DFT results

AMSET without the carriers' screening of phonons (r²SCAN's bands fitted to HSE06's, with spin-orbit coupling) predicts that Ga2Se5 [I4/m, No. 87] (temperature: 900, bands: hse06, carriers: holes, doping: 19) has a μh (AMSET, 900 K) of 3 cm²/Vs, a second-best-axis μp at 900 K computed with AMSET of 4 cm²/Vs, a Fröhlich scattering fraction for holes in the impurity-free crystal at 900 K of 94 %, a 1/τ_POP (holes, pure crystal, 900 K) of 476.1 per ps, a hole drift mobility μ computed using AMSET at a carrier density of 10¹⁹ cm⁻³ and 900 K of 3 cm²/Vs and a hole conductivity σp from AMSET (10¹⁹ holes/cm³, 900 K) of 5 S/cm.
PET-OMat-S (machine-learned potential) gives SrPt2O6 [P-31m] a mean atomic volume of 15 Å^3/atom.
PET-MAD-S 1.6 (machine-learned potential) gives Ti10Zn8InGa [I4/mmm, No. 139] (remark: without LO-TO splitting) a highest optical phonon frequency at Γ of 293 cm-1.
r2SCAN predicts that YAu8Al4 [I4/mmm, No. 139] has a ρ × λ (worst axis) of 16.8 ×10⁻¹⁶ Ω m².
optB86b-vdW gives Mn_Cu in BaMgCu2 [P63/mmc, No. 194] (1 of 16 replaced) (remark: doubtful: it includes the strain energy of another functional's geometry) a substitution energy E_sub of 1.4 eV.
r2SCAN gives Hf5Ru6In [Immm] an average interband ε₂ between 800 and 2500 nm of 20.
r2SCAN gives YGe3N5 [P213, No. 198] a net spin moment of 0.0 μB/atom.
GW (G0W0@HSE06) gives Ag2HgSnSe2S2 [C2, No. 5] a quasiparticle renormalization factor Z at the VBM of 0.75 and a Z_CBM of 0.78.
r²SCAN+rVV10 and r²SCAN gives In2Se3 [Imm2] a maximum e33 over all directions of 0.32 C/m2, a highest longitudinal piezoelectric charge constant d of 7.3 pC/N, a maximum shear piezoelectric charge constant of 15.2 pC/N, a magnitude of the piezoelectric charge constant under hydrostatic pressure of 1.9 pC/N, a highest longitudinal piezoelectric coefficient g of 83.1 mV m/N and a maximum thickness-mode electromechanical coupling coefficient k_t² of 2.1 %.
r2SCAN predicts that Y2Pt2Zn [Immm, No. 71] has a Bader volume averaged over Y sites of 15.6 Å³, a Bader volume averaged over Pt sites of 27.2 Å³ and a Bader volume averaged over Zn sites of 17.1 Å³.
r²SCAN+SOC predicts that electrons in ThO2 [Fm-3m] has a Seebeck coefficient α for a doping density of 1e+18/cm³ at 300 K of -815 μV/K, a Seebeck coefficient α for a doping density of 1e+19/cm³ at 300 K of -617 μV/K, a Seebeck coefficient α for a doping density of 1e+20/cm³ at 300 K of -419 μV/K and a Seebeck coefficient α for a doping density of 1e+21/cm³ at 300 K of -227 μV/K.
r2SCAN predicts that La5Au2C2 [Pbam, No. 55] has a nearest-neighbour spacing d(C–C) of 1.39 angstrom, a minimum La–C interatomic distance of 2.40 angstrom and a minimum La–Au interatomic distance of 3.09 angstrom.
r²SCAN+U with independent particles and r²SCAN+U's gap, at 589 nm predicts that cubic CsFeO2 has a birefringence Δn at 589 nm for a photon energy below the direct gap of 0.000 and a refractive index n at 589 nm (below the direct band gap) of 2.05.
r2SCAN gives LiNb2B6 [P6/mmm] a 450 nm reflectance of 49 %, a 550 nm reflectance of 52 %, a 633 nm reflectance of 57 % and a 650 nm reflectance of 57 %.
PBEsol gives BaSrCu2S2F2 [P4mm, No. 99] a formation energy of -2.1 eV/atom.
r²SCAN+U predicts that AcAl2CrO6 [C2/c, No. 15] has an effective DOS Nv (T = 300 K) of 6.4e+20 cm^-3, a splitting between the top valence band and the next same-spin band of 0.00 eV and an absolute energy difference between the majority- and minority-spin VBMs of 0.92 eV.